formula & symmetry & case & theory & result \\
\hline
CsGdTe4 & P4/nbm & at 300 K & r2SCAN+rVV10 & lattice thermal conductivity 1.1 W/(m K); isotopically pure lattice thermal conductivity 1.1 W/(m K); lattice thermal conductivity in 100 nm grains 0.83 W/(m K); lattice thermal diffusivity 1.0 mm²/s; isochoric heat capacity 1.09 MJ/(m³ K); heat capacity weighted anharmonic linewidth percent of frequency 2.3 \\
Fe2CoNi5 & Pmmm & -1.2% uniaxial strain along [001] & PBEsol & density of states within about 0.2 eV of the Fermi level 0.663 states/eV per atom; spin polarisation near the Fermi level -54.04 %; largest spin moment on one atom 2.748 μB; energy relative to the unstrained cell 0.833 meV/atom; uniaxial stress, positive in tension -2.089 GPa \\
ZrSSe & P21/m & +0.75% biaxial strain in the (100) plane & HSE06+D3 & lowest optical phonon at the zone centre (negative if imaginary) 65.13 cm⁻¹ \\
Ag3(PO4)2 & P1 & - & r2SCAN & largest spin moment within a sphere 0.35 μB \\
C8H9I3O2Te & P-1 & - & r2SCAN+SOC & valence spin splitting 0.00 meV; valence spin splitting coefficient α 0.00 eV Å; conduction spin splitting 0.00 meV; conduction spin splitting coefficient α 0.00 eV Å \\
ZrTl3 & I4/mmm & - & r2SCAN+rVV10 & net moment 0.00 μB per atom \\
TiPd7 & Fm-3m & +1.5% biaxial strain in the (001) plane & r2SCAN & lowest optical phonon at the zone centre (negative if imaginary) -29.83 cm⁻¹ \\
YCo3ZnB & P6/mmm & - & r2SCAN & quadrupole coupling size (Zn) 14.6 MHz; highest NQR line (Zn) 4.39 MHz; field gradient Vzz (B) -0.41 ×10²¹ V/m²; field gradient's asymmetry (B) 0.00; quadrupole coupling size (B) 0.400 MHz; highest NQR line (B) 0.200 MHz \\